Calculated properties

| Crystal | Space group | Case | Theory | Result |
|---|---|---|---|---|
| Zr-Fe-Al compound Zr2Fe3Al | P63/mmc | (0001) slab | RPBE | DFT (RPBE) adsorption energy for O* -1.809 eV |
| Sc2Ru | P4/mmm | - | r²SCAN | density of electronic states g(E) within roughly 0.4 eV on either side of the Fermi level 0.853 states/eV per atom |